crystal & space group & system & functional & remark & result \\
\hline
SrLaAg2Ga2 & P-3m1 & +2.4% uniaxial strain along [11-20] & r2SCAN+D3(BJ)-ATM & doubtful & total energy per atom referenced to zero strain 1.369 meV per atom \\
MgCdZn$_6$S$_8$ & P$\bar{4}$2m, #111 & substitutional Bi on the Zn site (Bi$_{Zn}$) (site 1 of 3), 1 in 12 & r2SCAN+rVV10 & - & calculated largest energy gap near the Fermi level 1.736 eV; calculated HOMO-LUMO energy gap ΔE$_{HL}$ 0.000 eV \\
TeAsBr & P3m1, #156 & - & DFT (LDA) & - & electron effective mass 0.21 m_e \\
cadmium tin nitride (CdSnN$_2$) & Pna2$_1$, #33 & - & DFT-r2SCAN & - & ρ 6.89 g/cc; cohesive energy 3.37 eV per atom \\
Li$_2$CaNiF$_6$ & R3, #146 & - & DFT-HSE06 & - & calculated min. direct gap 6.60 eV \\
MgHfRuPt & F$\bar{4}$3m, #216 & - & DFT-r2SCAN & - & real dielectric function ε$_1$(633 nm) -1.1; imaginary part of the dielectric function at 633 nm 13 \\
SrCaPt$_2$Zn$_2$ & P$\bar{3}$m1, #164 & - & DFT-r2SCAN & - & electric field gradient V$_{zz}$ at Sr -4.69 ×10²¹ V/m²; quadrupole asymmetry parameter for strontium 0.00; absolute value of the nuclear quadrupole coupling constant of strontium 34.6 MHz; highest Sr NQR frequency 5.76 MHz; electric field gradient V$_{zz}$ at Ca -0.94 ×10²¹ V/m²; quadrupole asymmetry parameter for calcium 0.00 \\
RbCu$_4$F$_8$ & C2/m, #12 & - & r2SCAN+U & - & volume magnetization μ$_{0M}$ 0.15 T; spin polarisation at the Fermi level -100 % \\
amorphous Ca36Al33Si31 oxide & - & - & r2SCAN+rVV10 & a learned potential made the glass; this method failed its lab check; its conductivities tend to be low & κ$_{AF}$ at 300 K 0.910 W/(m K); thermal diffusivity a (T = 300 K) 0.432 mm²/s \\
CsSmP$_4$O$_{12}$ & P2$_1$/c, #14 & - & DFT-r2SCAN & - & O 2p electron count per atom (filled states) 5.0; oxygen 2p band centre (filled states only, valence band top at zero) -2.61 eV \\
F-43m LiAlSi(110) on C2/m AlWO4(20-1) & - & - & r2SCAN+rVV10 & - & work of separation 1.35 J m-2; minimum distance across the interface d$_{min}$ 1.75 angstrom; dipole-induced potential shift at the interface -1.73 eV \\
eta-Ti$_4$Cu$_2$O & - & - & DFT-r2SCAN & - & lightness in the CIE L*a*b* color space 77; CIELAB a* 0.00; CIELAB b* -2; chroma C* 2 \\